First-principles data

According to r2SCAN+rVV10, the 119Sn Mössbauer spectrum of CsLiSnCl4 [P21/m] has an isomeric shift of Sn referred to CaSnO3 or SnO2 of 3.76 mm/s, a quadrupole splitting (QS) at the Sn site of 1.14 mm/s, an electric field gradient V_zz at Sn of -13.8 ×10²¹ V/m² and a Sn quadrupolar asymmetry parameter η_Q of 0.02.

According to r2SCAN, the 119Sn Mössbauer spectrum of NiIrSn2 [Pnnm] has an isomeric shift of Sn referred to CaSnO3 or SnO2 of 1.74 mm/s, a quadrupole splitting (QS) at the Sn site of -1.22 mm/s, an electric field gradient V_zz at Sn of 14.3 ×10²¹ V/m² and a Sn quadrupolar asymmetry parameter η_Q of 0.45.

At the r2SCAN level, 119Sn Mössbauer spectroscopy of Pd12Cu6Sn [R-3] shows an isomeric shift of Sn referred to CaSnO3 or SnO2 of 1.38 mm/s, a quadrupole splitting (QS) at the Sn site of -0.05 mm/s, an electric field gradient V_zz at Sn of 0.60 ×10²¹ V/m² and a Sn quadrupolar asymmetry parameter η_Q of 0.00.

At the r2SCAN level, 119Sn Mössbauer spectroscopy of Pt2SnSb [Pmma] shows an isomeric shift of Sn referred to CaSnO3 or SnO2 of 1.81 mm/s, a quadrupole splitting (QS) at the Sn site of -0.54 mm/s, an electric field gradient V_zz at Sn of 6.43 ×10²¹ V/m² and a Sn quadrupolar asymmetry parameter η_Q of 0.24.

According to r2SCAN, 119Sn Mössbauer spectroscopy of Ba2Pt4SnAs3 [P-4m2] has an isomeric shift of Sn referred to CaSnO3 or SnO2 of 2.00 mm/s, a quadrupole splitting (QS) at the Sn site of 1.35 mm/s, an electric field gradient V_zz at Sn of -16.3 ×10²¹ V/m² and a Sn quadrupolar asymmetry parameter η_Q of 0.00.

At the r2SCAN level, 119Sn Mössbauer spectroscopy of MnSnGeO5 [C2/c] shows an isomeric shift of Sn referred to CaSnO3 or SnO2 of 0.04 mm/s, a quadrupole splitting (QS) at the Sn site of 0.81 mm/s, an electric field gradient V_zz at Sn of -9.26 ×10²¹ V/m² and a Sn quadrupolar asymmetry parameter η_Q of 0.60.

According to r2SCAN, 119Sn Mössbauer spectroscopy of ZrSnF6 [Fm-3m] has an isomeric shift of Sn referred to CaSnO3 or SnO2 of 4.71 mm/s and a quadrupole splitting (QS) at the Sn site of 0.00 mm/s.

At the r2SCAN+rVV10 level, 119Sn Mössbauer spectroscopy of Sr2SnSe3 [Immm] shows an isomeric shift of Sn referred to CaSnO3 or SnO2 of 3.92 mm/s, a quadrupole splitting (QS) at the Sn site of 0.18 mm/s, an electric field gradient V_zz at Sn of -2.10 ×10²¹ V/m² and a Sn quadrupolar asymmetry parameter η_Q of 0.26.

At the r2SCAN level, 119Sn Mössbauer spectroscopy of Y3Rh2IrSn3 [P-62m] shows an isomeric shift of Sn referred to CaSnO3 or SnO2 of 1.64 mm/s, a quadrupole splitting (QS) at the Sn site of -0.27 mm/s, an electric field gradient V_zz at Sn of 3.12 ×10²¹ V/m² and a Sn quadrupolar asymmetry parameter η_Q of 0.46.

According to r2SCAN, 119Sn Mössbauer spectroscopy of Sc6Ni5Sn [Cmmm] has an isomeric shift of Sn referred to CaSnO3 or SnO2 of 1.81 mm/s, a quadrupole splitting (QS) at the Sn site of -0.14 mm/s, an electric field gradient V_zz at Sn of 1.67 ×10²¹ V/m² and a Sn quadrupolar asymmetry parameter η_Q of 0.34.

According to r2SCAN+rVV10, 119Sn Mössbauer spectroscopy of ZrSnSe4 [Cmc2_1] has an isomeric shift of Sn referred to CaSnO3 or SnO2 of 2.46 mm/s, a quadrupole splitting (QS) at the Sn site of 1.85 mm/s, an electric field gradient V_zz at Sn of -22.1 ×10²¹ V/m² and a Sn quadrupolar asymmetry parameter η_Q of 0.26.

At the r2SCAN level, the 119Sn Mössbauer spectrum of Ti6Sn2Si [P-62m] shows an isomeric shift of Sn referred to CaSnO3 or SnO2 of 1.73 mm/s, a quadrupole splitting (QS) at the Sn site of -1.20 mm/s, an electric field gradient V_zz at Sn of 14.5 ×10²¹ V/m² and a Sn quadrupolar asymmetry parameter η_Q of 0.00.

According to r2SCAN, 119Sn Mössbauer spectroscopy of Zn4Ga4Sn [C2/m] has an isomeric shift of Sn referred to CaSnO3 or SnO2 of 2.49 mm/s, a quadrupole splitting (QS) at the Sn site of 1.11 mm/s, an electric field gradient V_zz at Sn of -13.3 ×10²¹ V/m² and a Sn quadrupolar asymmetry parameter η_Q of 0.26.

According to r2SCAN, 119Sn Mössbauer spectroscopy of LaPdAuSn2 [I-4m2] has an isomeric shift of Sn referred to CaSnO3 or SnO2 of 1.73 mm/s, a quadrupole splitting (QS) at the Sn site of -0.76 mm/s, an electric field gradient V_zz at Sn of 8.67 ×10²¹ V/m² and a Sn quadrupolar asymmetry parameter η_Q of 0.62.

At the r2SCAN level, 119Sn Mössbauer spectroscopy of LaHfSn [P4/nmm] shows an isomeric shift of Sn referred to CaSnO3 or SnO2 of 1.74 mm/s and a Sn quadrupolar asymmetry parameter η_Q of 0.00.

At the r2SCAN level, 119Sn Mössbauer spectroscopy of MnSnS2 [R-3m] shows an isomeric shift of Sn referred to CaSnO3 or SnO2 of 3.02 mm/s, a quadrupole splitting (QS) at the Sn site of -0.84 mm/s, an electric field gradient V_zz at Sn of 10.1 ×10²¹ V/m² and a Sn quadrupolar asymmetry parameter η_Q of 0.00.

At the r2SCAN level, 119Sn Mössbauer spectroscopy of La6RuSn2 [P-62m] shows an isomeric shift of Sn referred to CaSnO3 or SnO2 of 1.87 mm/s, a quadrupole splitting (QS) at the Sn site of 0.15 mm/s and a Sn quadrupolar asymmetry parameter η_Q of 0.00.

At the r2SCAN level, 119Sn Mössbauer spectroscopy of YSnGe2 [P4/mmm] shows an isomeric shift of Sn referred to CaSnO3 or SnO2 of 2.28 mm/s, a quadrupole splitting (QS) at the Sn site of -0.88 mm/s, an electric field gradient V_zz at Sn of 10.6 ×10²¹ V/m² and a Sn quadrupolar asymmetry parameter η_Q of 0.00.

According to r2SCAN, 119Sn Mössbauer spectroscopy of WMoSn [I4/mmm] has an isomeric shift of Sn referred to CaSnO3 or SnO2 of 1.74 mm/s, a quadrupole splitting (QS) at the Sn site of 0.55 mm/s, an electric field gradient V_zz at Sn of -6.69 ×10²¹ V/m² and a Sn quadrupolar asymmetry parameter η_Q of 0.00.

According to r2SCAN+rVV10, 119Sn Mössbauer spectroscopy of CdSnSbAs [R3m] has an isomeric shift of Sn referred to CaSnO3 or SnO2 of 1.96 mm/s, a quadrupole splitting (QS) at the Sn site of 0.78 mm/s, an electric field gradient V_zz at Sn of -9.38 ×10²¹ V/m² and a Sn quadrupolar asymmetry parameter η_Q of 0.00.

At the r2SCAN+rVV10 level, 119Sn Mössbauer spectroscopy of NaSnSbBr6 [P4_2nm] shows an isomeric shift of Sn referred to CaSnO3 or SnO2 of 4.18 mm/s, a quadrupole splitting (QS) at the Sn site of 0.16 mm/s, an electric field gradient V_zz at Sn of -1.98 ×10²¹ V/m² and a Sn quadrupolar asymmetry parameter η_Q of 0.15.

According to r2SCAN, 119Sn Mössbauer spectroscopy of Ac5Sn2O12 [C2/m] has an isomeric shift of Sn referred to CaSnO3 or SnO2 of 0.21 mm/s, a quadrupole splitting (QS) at the Sn site of -0.72 mm/s, an electric field gradient V_zz at Sn of 7.72 ×10²¹ V/m² and a Sn quadrupolar asymmetry parameter η_Q of 0.91.

At the r2SCAN level, 119Sn Mössbauer spectroscopy of SnAs2Se4 [Cmcm] shows an isomeric shift of Sn referred to CaSnO3 or SnO2 of 3.45 mm/s, a quadrupole splitting (QS) at the Sn site of -2.10 mm/s, an electric field gradient V_zz at Sn of 24.6 ×10²¹ V/m² and a Sn quadrupolar asymmetry parameter η_Q of 0.45.

At the r2SCAN level, 119Sn Mössbauer spectroscopy of Li2Mg2NiIrSn2 [P-4m2] shows an isomeric shift of Sn referred to CaSnO3 or SnO2 of 1.51 mm/s, a quadrupole splitting (QS) at the Sn site of -0.05 mm/s, an electric field gradient V_zz at Sn of 0.56 ×10²¹ V/m² and a Sn quadrupolar asymmetry parameter η_Q of 0.30.

According to r2SCAN, 119Sn Mössbauer spectroscopy of K2Sn(AsO4)2 [P-3] has an isomeric shift of Sn referred to CaSnO3 or SnO2 of -0.08 mm/s, a quadrupole splitting (QS) at the Sn site of 0.07 mm/s, an electric field gradient V_zz at Sn of -0.79 ×10²¹ V/m² and a Sn quadrupolar asymmetry parameter η_Q of 0.00.

According to r2SCAN, 119Sn Mössbauer spectroscopy of CrTiSnO6 [P4_2nm] has an isomeric shift of Sn referred to CaSnO3 or SnO2 of 0.11 mm/s, a quadrupole splitting (QS) at the Sn site of -0.41 mm/s, an electric field gradient V_zz at Sn of 4.96 ×10²¹ V/m² and a Sn quadrupolar asymmetry parameter η_Q of 0.07.

At the r2SCAN level, 119Sn Mössbauer spectroscopy of BaIn4Sn2 [P4_2/mnm] shows an isomeric shift of Sn referred to CaSnO3 or SnO2 of 2.34 mm/s, a quadrupole splitting (QS) at the Sn site of 1.14 mm/s, an electric field gradient V_zz at Sn of -13.7 ×10²¹ V/m² and a Sn quadrupolar asymmetry parameter η_Q of 0.02.

According to r2SCAN, 119Sn Mössbauer spectroscopy of La6Sn2CN [Fm-3m] has an isomeric shift of Sn referred to CaSnO3 or SnO2 of 1.77 mm/s and a quadrupole splitting (QS) at the Sn site of 0.00 mm/s.

At the r2SCAN level, 119Sn Mössbauer spectroscopy of ordered BaSn0.5Ge0.5 [P2_1/m] shows an isomeric shift of Sn referred to CaSnO3 or SnO2 of 2.00 mm/s, a quadrupole splitting (QS) at the Sn site of 1.87 mm/s, an electric field gradient V_zz at Sn of -20.7 ×10²¹ V/m² and a Sn quadrupolar asymmetry parameter η_Q of 0.74.

According to r2SCAN, 119Sn Mössbauer spectroscopy of PdSnSe [Pca2_1] has an isomeric shift of Sn referred to CaSnO3 or SnO2 of 2.17 mm/s, a quadrupole splitting (QS) at the Sn site of -1.10 mm/s, an electric field gradient V_zz at Sn of 13.2 ×10²¹ V/m² and a Sn quadrupolar asymmetry parameter η_Q of 0.27.

According to r2SCAN, 119Sn Mössbauer spectroscopy of AgIn4Sn [Fddd] has an isomeric shift of Sn referred to CaSnO3 or SnO2 of 2.69 mm/s, a quadrupole splitting (QS) at the Sn site of 0.38 mm/s, an electric field gradient V_zz at Sn of -4.38 ×10²¹ V/m² and a Sn quadrupolar asymmetry parameter η_Q of 0.49.

According to r2SCAN, 119Sn Mössbauer spectroscopy of Y6IrSn2 [P-62m] has an isomeric shift of Sn referred to CaSnO3 or SnO2 of 1.75 mm/s, a quadrupole splitting (QS) at the Sn site of -0.16 mm/s, an electric field gradient V_zz at Sn of 1.96 ×10²¹ V/m² and a Sn quadrupolar asymmetry parameter η_Q of 0.00.